Simulation summary

zinc metagermanate (Pmma, no. 51) was studied in r2SCAN, where its unit cell volume (Z = 2) equals 118.4 Å³.

Within PBE, CsAgNd2Te4 (Cmcm, no. 63) is found to have a unit cell volume of 1185 Å³ and a number of formula units Z of 4.

Within r2SCAN, MgCdZn2S4 (I-42m, no. 121) is found to have a unit cell volume of 346.2 Å³, a number of formula units Z of 2 and a volume per atom of 21.64 Å³.

Pd2Ge (P6_3/mmc, no. 194) was studied in PBEsol, where its unit cell volume (Z = 2) equals 87.68 Å³.

Within r²SCAN+D3(BJ), SnGeS2Se2 (Pm, no. 6) is found to have a unit cell volume of 137.5 Å³, a number of atoms in the cell of 6 and a volume per atom of 22.91 Å³.

Y4Bi2O9 (C2/m, no. 12) was studied in r2SCAN, where its unit cell volume equals 436.8 Å³ and its number of atoms in the cell equals 30.

NaAlSi2As4 (I-4) was studied in r2SCAN, where its unit cell volume (16 atoms) equals 371.5 Å³.

zinc-blende cadmium sulfide (F-43m, no. 216) was studied in PBE, where its unit cell volume equals 209.8 Å³ and its number of atoms in the cell equals 8.

Within PBE, AlHfTaO6 (P4_2nm, no. 102) is found to have a unit cell volume of 203.6 Å³ and a number of atoms in the cell of 18.

MoVC2 (P-3m1) was studied in revPBE, where its unit cell volume (Z = 1) equals 40.35 Å³ and its volume per atom equals 10.09 Å³.

Within SG4, Zn2Cu3Ge (R-3m, no. 166) is found to have a unit cell volume (hexagonal axes) of 239.4 Å³ and a number of atoms in the cell of 18.

CsSnSe3 (P-1) was studied in r²SCAN+rVV10, where its unit cell volume equals 339.1 Å³, its number of formula units Z equals 2 and its volume per atom equals 33.91 Å³.

Within r2SCAN, MgAg3Ga6 (Cmc2_1, no. 36) is found to have a unit cell volume (Z = 4) of 725.2 Å³ and a volume per atom of 18.13 Å³.

CaAuAs (P-6m2, no. 187) was studied in r2SCAN, where its unit cell volume equals 68.37 Å³ and its number of formula units Z equals 1.

Within r2SCAN, Mn3ReN4 (Cmcm, no. 63) is found to have a unit cell volume (Z = 4) of 325.4 Å³ and a volume per atom of 10.17 Å³.

Within PET-OMat-S (machine-learned potential), ZrIrSi (P-62m, no. 189) is found to have a unit cell volume of 145.2 Å³, a number of formula units Z of 3 and a volume per atom of 16.13 Å³.

Within r2SCAN, GaTi2SiN5 (I4_1/amd, no. 141) is found to have a unit cell volume of 1483 Å³, a number of atoms in the cell of 144 and a volume per atom of 10.30 Å³.

Mg2NiS2O2 (Cmmm, no. 65) was studied in BEEF-vdW, where its unit cell volume equals 189.4 Å³, its number of formula units Z equals 2 and its volume per atom equals 13.53 Å³.

Mg3Zn3S5Se (Cm, no. 8) was studied in PET-OMat-S (machine-learned potential), where its unit cell volume equals 533.2 Å³ and its number of atoms in the cell equals 24.

chalcopyrite magnesium silicon phosphide was studied in PET-OMAD-S (machine-learned potential), where its unit cell volume (Z = 4) equals 331.4 Å³.

ZrTa2WC4 (R3m) was studied in r2SCAN, where its unit cell volume (hexagonal axes, Z = 3) equals 271.5 Å³ and its volume per atom equals 11.31 Å³.

Within PBEsol, Ti2NbVO8 (Pmmm, no. 47) is found to have a unit cell volume (12 atoms) of 126.8 Å³.

Ge2SiC (R3m, no. 160) was studied in LDA, where its unit cell volume (hexagonal axes) equals 218.4 Å³, its number of formula units Z equals 3 and its volume per atom equals 18.20 Å³.

Zr4CoPt (P4/mcc, no. 124) was studied in r2SCAN, where its unit cell volume equals 231.5 Å³ and its number of formula units Z equals 2.